MoSi2-type ZnTi₂, (101) slab, Ti termination above Zn
functional: DFT-r2SCAN
surface formation energy: 2.10 J/m²